Formula & Symmetry & Functional & Result \\
\hline
PuHCl & R-3m, no. 166 & r2SCAN+rVV10 & energy above the hull (EAH) 40 meV per atom; cohesion energy 3.89 eV per atom; calculated density 7.79 g/cm^3; formation energy with SOC -1.408 eV per atom \\
Sr$_{2}$CdI$_{6}$ & P-31m, no. 162 & r2SCAN+rVV10 & formation energy per atom -1.50 eV per atom \\
CaAl$_{2}$Si$_{2}$ & P-3m1, no. 164 & HSE06 + spin-orbit coupling & intrinsic S at 300 K -41 μV/K; intrinsic S at 600 K -50 μV/K; intrinsic S at 900 K -51 μV/K \\
TaTi$_{3}$V$_{2}$Cu$_{2}$ & Pmm2, no. 25 & r2SCAN & density of states within about 0.4 eV of the Fermi energy 0.944 states/eV per atom; highest Γ-point phonon frequency of the simulation cell 350.3 cm^-1; ΔE$_{mix}$ vs. P42/mmc Ti$_{2}$VCu and P42/mmc Ta$_{2}$VCu -11.65 meV per atom \\